{"compound": "Cr4O3F9", "space_group": "P1, triclinic", "method": "r2SCAN+U shifted to the HSE06 gap", "direct optical absorption onset E_onset at 10 μm⁻¹ [eV]": 1.92}
{"compound": "HfCa6S8", "space_group": "Fm-3m, cubic", "method": "r2SCAN shifted to the HSE06 gap", "direct optical absorption onset E_onset at 10 μm⁻¹ [eV]": 4.10, "absorption coefficient at 589 nm from direct transitions [per μm]": 0.00, "η_max of an ideal 0.5 μm thick solar cell (direct transitions only) [%]": 1.3}
{"compound": "Sr4KSb3O12", "space_group": "Im-3m, cubic", "method": "r2SCAN shifted to the HSE06 gap", "direct optical absorption onset E_onset at 10 μm⁻¹ [eV]": 5.52, "absorption coefficient at 589 nm from direct transitions [per μm]": 0.00, "η_max of an ideal 0.5 μm thick solar cell (direct transitions only) [%]": 0.0}
{"compound": "Cs2B12H12", "space_group": "Fm-3, cubic", "method": "r2SCAN shifted to the HSE06 gap", "direct optical absorption onset E_onset at 10 μm⁻¹ [eV]": 7.33, "absorption coefficient at 589 nm from direct transitions [per μm]": 0.00, "η_max of an ideal 0.5 μm thick solar cell (direct transitions only) [%]": 0.0}